Calculated properties

formula, symmetry, functional, imaginary part of the interband dielectric function at 0.5 eV, imaginary part of the interband dielectric function at 0.75 eV, imaginary part of the interband dielectric function at 1 eV, imaginary part of the interband dielectric function at 1.25 eV, imaginary part of the interband dielectric function at 1.5 eV, imaginary part of the interband dielectric function at 2 eV
hexagonal Y6WTe2, "P-62m, hexagonal", r2SCAN+rVV10, 41, 45, 25, 23, 20, 18